Simulation summary

orthorhombic Mn1 O8 Sb2 Sn1 (Cmmm, No. 65) (T/K = 600) was studied in r²SCAN+U, where its frequency at which the normalised accumulated lattice thermal conductivity reaches 50% equals 87 1/cm and its frequency at which the normalised accumulated lattice thermal conductivity reaches 90% equals 220 1/cm. orthorhombic antiperovskite Ca$_{3}$GeO (Pnma, No. 62) (T/K = 600) was studied in r2SCAN meta-GGA, where its frequency at which the normalised accumulated lattice thermal conductivity reaches 50% equals 103 1/cm and its frequency at which the normalised accumulated lattice thermal conductivity reaches 90% equals 305 1/cm. β-HfB$_{2}$O$_{5}$ (T/K = 300) was studied in r2SCAN meta-GGA, where its frequency at which the normalised accumulated lattice thermal conductivity reaches 50% equals 68 1/cm and its frequency at which the normalised accumulated lattice thermal conductivity reaches 90% equals 245 1/cm. Within r2SCAN meta-GGA, trigonal O6 Sb1 Ti1 Y1 (P312, No. 149) (T/K = 300) is found to have a frequency at which the normalised accumulated lattice thermal conductivity reaches 50% of 72 1/cm and a frequency at which the normalised accumulated lattice thermal conductivity reaches 90% of 183 1/cm. Within r2SCAN meta-GGA, tetragonal Ca1 O2 S1 Sn1 (P4mm, No. 99) (T/K = 600) is found to have a frequency at which the normalised accumulated lattice thermal conductivity reaches 50% of 78 1/cm and a frequency at which the normalised accumulated lattice thermal conductivity reaches 90% of 296 1/cm. Within r2SCAN meta-GGA, CuV2O6 (C2/c) (at 300 K) is found to have a frequency at which the normalised accumulated lattice thermal conductivity reaches 50% of 82 1/cm. Within r2SCAN meta-GGA, orthorhombic Ir1 O16 Ru7 (Immm, No. 71) (T/K = 600) is found to have a frequency at which the normalised accumulated lattice thermal conductivity reaches 50% of 90 1/cm and a frequency at which the normalised accumulated lattice thermal conductivity reaches 90% of 219 1/cm. tetragonal Be2 Cu1 Ga1 Te4 (I$\bar{4}$2m, No. 121) (T/K = 300) was studied in r²SCAN+rVV10, where its frequency at which the normalised accumulated lattice thermal conductivity reaches 50% equals 48 1/cm and its frequency at which the normalised accumulated lattice thermal conductivity reaches 90% equals 92 1/cm. Within r2SCAN meta-GGA, tetragonal Ge3 Rh1 Sr1 (I4mm, No. 107) (T/K = 600) is found to have a frequency at which the normalised accumulated lattice thermal conductivity reaches 50% of 64 1/cm and a frequency at which the normalised accumulated lattice thermal conductivity reaches 90% of 134 1/cm. rhombohedral Bi1 Fe1 Mg2 O6 (R3, No. 146) (T/K = 300) was studied in r²SCAN+U, where its frequency at which the normalised accumulated lattice thermal conductivity reaches 50% equals 59 1/cm and its frequency at which the normalised accumulated lattice thermal conductivity reaches 90% equals 110 1/cm. monoclinic As2 Ba1 P1 (C2/m, No. 12) (T/K = 300) was studied in r²SCAN+rVV10, where its frequency at which the normalised accumulated lattice thermal conductivity reaches 50% equals 41 1/cm and its frequency at which the normalised accumulated lattice thermal conductivity reaches 90% equals 92 1/cm. tetragonal Mg2 Mn1 O4 Zn1 (I$\bar{4}$2m, No. 121) (T/K = 300) was studied in r²SCAN+U, where its frequency at which the normalised accumulated lattice thermal conductivity reaches 50% equals 89 1/cm and its frequency at which the normalised accumulated lattice thermal conductivity reaches 90% equals 226 1/cm.